| formula | space group | functional | remark | result |
|---|---|---|---|---|
| tetragonal Mg2ZrAg | P4/mmm | r2SCAN | - | volume of the conventional unit cell (Z = 1) 81.20 Å³ |
| monoclinic NaBiW2O8 | C2/m | r2SCAN | - | cell volume 644.1 Å³; number of formula units Z 4; volume per atom 13.42 Å³ |
| tetragonal Hf5In2Al | I4/mmm | r2SCAN | - | unit-cell volume 333.8 Å³; number of atoms in the cell 16; volume per atom 20.86 Å³ |
| cubic perovskite CsPbF3 | - | PBEsol | - | volume of the conventional unit cell (Z = 1) 109.7 Å³; volume per atom 21.93 Å³ |
| Ge2SiN4 | P21/m | MACE-MPA-0 (machine-learned potential) | - | volume of the conventional unit cell (14 atoms) 167.0 Å³; volume per atom 11.93 Å³ |
| orthorhombic InAl2PAs2 | Imm2 | PBE | - | volume of the unit cell (Z = 2) 292.5 Å³ |
| orthorhombic HfRh3In2 | Cmmm | MACE-MPA-0 (machine-learned potential) | doubtful: it relaxed to a cell whose proportions differ from the given one's by over 8% | unit cell volume (24 atoms) 408.6 Å³ |
| triclinic ZnPdScF7 | P1 | r2SCAN | - | cell volume (Z = 2) 282.0 Å³ |
| orthorhombic Cr2VO6 | Pbcn | r2SCAN+U | - | volume of the unit cell 367.2 Å³; number of atoms in the cell 36 |
| InP | - | PBEsol | - | conventional cell volume (Z = 4) 203.1 Å³ |
| orthorhombic Mn3Co4Ge6 | Cmm2 | r2SCAN | - | cell volume V (26 atoms) 345.0 Å³; volume per atom 13.27 Å³ |
| tetragonal CsAgBr2I | I4/mmm | r2SCAN | - | unit-cell volume (Z = 4) 693.6 Å³; volume per atom 34.68 Å³ |
| tetragonal NiCuAl2 | P4/mmm | SevenNet-0 (machine-learned potential) | doubtful: it relaxed to a cell whose proportions differ from the given one's by over 8% | cell volume 51.17 Å³; number of formula units Z 1; volume per atom 12.79 Å³ |
| Co4Ag3Al | Cm | MACE-MPA-0 (machine-learned potential) | - | volume of the unit cell 223.8 Å³; number of atoms in the cell 16 |
| tetragonal Pt9Zn2Ga | P4/mmm | r2SCAN | - | volume of the unit cell 178.0 Å³; number of formula units Z 1 |
| rhombohedral BaCaF2 | R-3m | SevenNet-l3i5+D3(BJ) (machine-learned potential) | - | volume of the unit cell (hexagonal axes) 302.2 Å³; number of formula units Z 3 |
| WCoPtNi | P-1 | MACE-MPA-0 (machine-learned potential) | - | volume of the unit cell 52.69 Å³; number of formula units Z 1 |
| AcAlSi2 | P-3m1 | r2SCAN | - | cell volume (8 atoms) 186.2 Å³; volume per atom 23.27 Å³ |
| orthorhombic Th3CN2 | Immm | PBE | - | unit-cell volume 216.1 Å³; number of atoms in the cell 12 |
| tetragonal Ta3Rh2Ir | P4/mmm | r2SCAN | - | unit cell volume 94.08 Å³; number of atoms in the cell 6 |
| monoclinic W5Al | C2/m | HISS | - | volume of the conventional unit cell (Z = 2) 186.5 Å³; volume per atom 15.54 Å³ |
| hexagonal Na3Sr3Sb2As | P-62m | r2SCAN+rVV10 | - | cell volume (9 atoms) 270.1 Å³ |
| monoclinic Pd2IrNiSi8 | P2/m | r2SCAN | - | unit cell volume (Z = 1) 179.6 Å³ |
| cubic K2CaMgF6 | Fm-3m | PBEsol | - | volume of the unit cell 588.3 Å³; number of atoms in the cell 40 |
| tetragonal LiAlSe2 | I-42d | r2SCAN | - | unit cell volume 371.4 Å³; number of formula units Z 4 |
| monoclinic KSi2P3 | C2/c | PBE+D3 | - | volume of the conventional unit cell 2111 Å³; number of formula units Z 16 |
| La4Al2O | I4/mmm | HSE06 | - | volume of the conventional unit cell (14 atoms) 403.8 Å³ |
| Rb2TbGaSi4O12 | C2/c | r2SCAN | - | unit-cell volume 2445 Å³; number of formula units Z 8 |
| cubic K2NaSbCl6 | Fm-3m | r2SCAN | - | unit cell volume (Z = 4) 1192 Å³ |
| GeRuSe4 | Cmmm | PET-OMAD-S (machine-learned potential) | - | unit-cell volume 259.2 Å³; number of atoms in the cell 12; volume per atom 21.60 Å³ |
| monoclinic FeMnPtNi | P2/m | PBE | not the ground state; doubtful | volume of the unit cell 53.19 Å³; number of formula units Z 1; volume per atom 13.30 Å³ |
| rhombohedral Li4CuCl5 | R3m | MACE-MPA-0 (machine-learned potential) | - | cell volume (hexagonal axes, 30 atoms) 638.8 Å³ |